Calculated properties

* Nd3Si2S8Br in C2/c: r2SCAN shifted to the HSE06 gap refractive index at 589 nm in a direction 9° from the a axis 2.47, refractive index along the b axis at 589 nm 2.48, refractive index at 589 nm for light polarized nearly perpendicular to the ab plane 2.51
* LiPbYF6 in P-31c: r2SCAN shifted to the HSE06 gap + SOC no(589 nm) 1.60, refractive index nc at 589 nm 1.59
* Cu₂NdPrO₂S₂ in P4mm: r2SCAN shifted to the HSE06 gap no(589 nm) 2.67, refractive index nc at 589 nm 2.51
* C₂H₁₄N₂Nd₂O₁₆S₄ in P2₁/c: r2SCAN+rVV10 shifted to the HSE06 gap refractive index at 589 nm in a direction 17° from the a axis 1.63, refractive index along the b axis at 589 nm 1.67, RI at 589 nm (15° from the c axis) 1.70